formula  symmetry  theory  remark  energy relative to the Fm-3m structure [meV/atom]
Cu3Al  P63/mmc  AM05  doubtful: it includes the strain energy of another functional's geometry  -19.03